At the PBE0-1/3 level, Rb4Mg2SnSi (space group Amm2) shows a unit cell volume of 653.1 Å³ and a number of formula units Z of 2.
According to r²SCAN, FeAg2Cu3Sn6 (space group P3m1) has a volume of the unit cell (12 atoms) of 242.2 Å³.
According to r²SCAN, Ca2AuAl7 (space group P4mm) has a conventional cell volume of 204.5 Å³ and a number of atoms in the cell of 10.
At the LDA+U level, copper titanium fluoride (Cu2TiF6) (space group P-31m) shows a unit-cell volume (9 atoms) of 102.0 Å³.
At the r²SCAN level, KBa2P5O15 (space group Pc) shows a cell volume V (Z = 2) of 685.9 Å³.
According to r2SCAN+rVV10, silver telluride (Ag39Te4) (space group P-42m) has a unit-cell volume (43 atoms) of 815.3 Å³.
At the GGA-PBE level, γ-CuI (space group F-43m) shows a unit-cell volume of 225.1 Å³ and a number of atoms in the cell of 8.
At the vdW-DF-cx level, Al3BP4 (space group R3m) shows a volume of the conventional unit cell (hexagonal axes) of 448.6 Å³ and a number of atoms in the cell of 24.
At the r²SCAN level, BaZnBi2 intermetallic (space group I4/mmm) shows a volume of the unit cell of 518.2 Å³ and a number of formula units Z of 4.
At the GGA-PBEsol level, V3Rh5 (space group Amm2) shows a unit cell volume (16 atoms) of 211.4 Å³.
At the GGA-PBEsol level, Cr4Mo2NbZrC4 (space group I4mm) shows a unit cell volume of 270.7 Å³, a number of atoms in the cell of 24 and a volume per atom of 11.28 Å³.
According to r2SCAN+SOC, ZrGe2 (space group P6222) has a unit cell volume of 162.9 Å³ and a number of atoms in the cell of 9.
According to MS-PBEl, sodium platinum oxide (Na2PtO3) (space group C2/m) has a unit cell volume of 276.5 Å³ and a number of formula units Z of 4.
According to WC, ordered SnSe0.5Te0.5 (space group P4/nmm) has a cell volume V (8 atoms) of 229.8 Å³.
At the r²SCAN level, lithium vanadium sulfide (LiV3S4) (space group P-3m1) shows a unit cell volume of 126.0 Å³ and a number of atoms in the cell of 8.
At the HSE level, BaSe (space group Pm-3m) shows a cell volume V (2 atoms) of 62.38 Å³.